Mg₄ZrAg₅ [P4/mmm, tetragonal] (under biaxial strain of -0.5% in the (110) plane) was studied in r²SCAN, where its strain normal to the (110) plane equals 0.375 %.